First-principles data

Formula  Space group  Theory  Result
YCuZnGe2  No. 119  r2SCAN  energy above the convex hull 68 meV per atom; E_coh per atom 3.90 eV/atom; electronic density of states at the Fermi level N(E_F) 0.48 per eV per atom; γ_bare 5.70 mJ/(mol K²); mass density 6.89 g/cc
ScHfZn2  No. 123  r2SCAN  energy above the convex hull 29 meV per atom; E_coh per atom 3.64 eV/atom; electronic density of states at the Fermi level N(E_F) 0.69 per eV per atom; γ_bare 6.48 mJ/(mol K²); mass density 8.16 g/cc; DFT+SOC formation energy -0.302 eV/atom
NaTeI4  No. 119  r2SCAN+rVV10  energy above the convex hull 36 meV per atom; E_coh per atom 2.11 eV/atom; electronic density of states at the Fermi level N(E_F) 0.16 per eV per atom; γ_bare 2.28 mJ/(mol K²); mass density 4.68 g/cc; DFT+SOC formation energy -0.535 eV/atom
La2VIr3P4  No. 115  r2SCAN  energy above the convex hull 24 meV per atom; E_coh per atom 5.91 eV/atom; electronic density of states at the Fermi level N(E_F) 0.37 per eV per atom; γ_bare 8.6 mJ/(mol K²); mass density 9.86 g/cc; DFT+SOC formation energy -1.153 eV/atom